DFT results

crystal & symmetry & system & method & surface ionization potential [eV] \\
\hline
KNiPO₄·H₂O(110) & Pmn2₁, #31 & terminated by H (out of KH) over O, H, O, K (out of KH) and Ni, from the bulk band edges & hybrid DFT (HSE06) & 6.7 \\
La₃AlCrS₇(001) & P2₁, #4 & terminated by S over S and La, from the bulk band edges & DFT (r2SCAN) & 4.6 \\
AgGaSe₂(112) & P4̄m2, #115 & - & r2SCAN+rVV10 & 5.7 \\
γ-Bi₂MoO₆(110) & - & terminated by O over BiO₂, from the bulk band edges & DFT (r2SCAN) & 6.5 \\
Si₂BAs(001) & I4̄2d, #122 & terminated by 2 Si over BAs, from the bulk band edges & DFT (r2SCAN) & 5.0 \\
Cd₂HgS₂Se(100) & Cmc2₁, #36 & 18.9 Å film & DFT (PBEsol) & 5.7 \\
HgCdS2 & Pna21 & (110) surface, ending in HgS over HgS, from the bulk band edges & hybrid DFT (HSE06) & 5.9 \\
Ba(PF6)F & P-1 & (01-1) surface, ending in F over F, F and P, from the bulk band edges & hybrid DFT (HSE06) & 10.7 \\